Within DFT-r2SCAN, BaMg3Sn3 (space group P21/m) is found to have a d_NN(Mg–Sn) of 2.83 Å and a d_NN(Ba–Sn) of 3.57 Å.